formula & space group & method & result \\
\hline
LiBeAs & P4/nmm & r²SCAN+rVV10 & volume of the conventional unit cell (6 atoms) 85.80 Å³; volume per atom 14.30 Å³ \\
Be2SSe & P-4m2 & r²SCAN+D3(BJ) & volume of the conventional unit cell 62.23 Å³; number of atoms in the cell 4 \\
TiMo₃B₈ & Pm, No. 6 & DFT (r2SCAN) & unit-cell volume (Z = 3) 316.4 Å³ \\
Se₅S & P2/c, No. 13 & DFT (r2SCAN) & volume of the conventional unit cell 362.5 Å³; number of atoms in the cell 12 \\
HfGeSe & P4/nmm & DFT (r2SCAN) & unit cell volume (Z = 2) 112.9 Å³ \\
SiCl3At & Pmn21 & PET-MAD-S 1.6+D3(BJ) (machine-learned potential) & unit cell volume 326.3 Å³; number of formula units Z 2 \\
Ba₂ZrTaO₆ & Fm-3m, No. 225 & MACE-MPA-0 (machine-learned potential) & unit cell volume 590.6 Å³; number of formula units Z 4 \\
InGa₅As₆ & Cm, No. 8 & DFT (PBEsol) & volume of the conventional unit cell (Z = 2) 565.5 Å³ \\
Ca₅ZnGa₂ & I4/mcm, No. 140 & DFT (r2SCAN) & conventional cell volume (Z = 4) 943.7 Å³ \\
Na₃GdO₃ & I4₁32, No. 214 & DFT (r2SCAN) & unit-cell volume (56 atoms) 896.6 Å³ \\
NiMoO₃ & Cmcm, No. 63 & r²SCAN+U & volume of the conventional unit cell (Z = 4) 205.4 Å³ \\
In2Al3As5 & R3m & r²SCAN+D3(BJ) & unit-cell volume (hexagonal axes) 739.5 Å³; number of formula units Z 3; volume per atom 24.65 Å³ \\
lithium permanganate (LiMnO₄) & Cmcm, No. 63 & BLYP & unit cell volume 321.7 Å³; number of atoms in the cell 24 \\
VCuPd2 & P4/mmm & vdW-DF3-opt2 & unit-cell volume (4 atoms) 54.39 Å³ \\
Hf2Zn3Ga & Pmm2 & DFT (r2SCAN) & volume of the unit cell (6 atoms) 99.17 Å³; volume per atom 16.53 Å³ \\
Pb₂TiVSe₆ & Pmm2, No. 25 & DFT (LDA) & volume of the conventional unit cell (Z = 1) 246.5 Å³; volume per atom 24.65 Å³ \\
MgCdZn₂Se₄ & Pm, No. 6 & DFT (PBE) & cell volume 207.4 Å³; number of atoms in the cell 8 \\
Ba2PdSi2O7 & P-421m & DFT (r2SCAN) & conventional cell volume (24 atoms) 385.7 Å³ \\
potassium tetraselenoantimonate (K₃SbSe₄) & I-43m, No. 217 & DFT (PBE) & unit-cell volume (16 atoms) 542.4 Å³ \\
ThScAs₂ & P4/mmm, No. 123 & rev-vdW-DF2 & volume of the unit cell (4 atoms) 97.87 Å³; volume per atom 24.47 Å³ \\
TaC & P63/mmc & WC & cell volume (4 atoms) 51.83 Å³ \\
CuAlS2 & P63/mmc & r²SCAN+D3(BJ)-ATM & cell volume V 146.2 Å³; number of formula units Z 2 \\
wurtzite magnesium telluride & P6₃mc, No. 186 & SevenNet-0+D3(BJ) (machine-learned potential) & unit-cell volume 132.1 Å³; number of atoms in the cell 4; volume per atom 33.02 Å³ \\
Ca₄TeO₃ & Pm-3m, No. 221 & hybrid DFT (HSE06) & volume of the conventional unit cell 157.9 Å³; number of formula units Z 1; volume per atom 19.73 Å³ \\